Simulation summary

We ran r2SCAN on SrPt2O6 (P-31m) and found that its unsigned on-site spin magnetic moment (Pt, w/ SOC) is 0.28 μB and its unsigned on-site spin magnetic moment (O, w/ SOC) is 0.15 μB.
When CeH2RuSn (P6_3/mmc) is calculated with r2SCAN, the unsigned on-site spin magnetic moment (Ce, w/ SOC) is 0.90 μB.
We ran r²SCAN+rVV10 on PuRb2Se4Th (P2/m) and found that its unsigned on-site spin magnetic moment (Pu, w/ SOC) is 5.01 μB.
When FeMn2O18Ta6 (C2/m) is calculated with r²SCAN+U, the unsigned on-site spin magnetic moment (Mn, w/ SOC) is 4.20 μB and the unsigned on-site spin magnetic moment (Fe, w/ SOC) is 3.48 μB.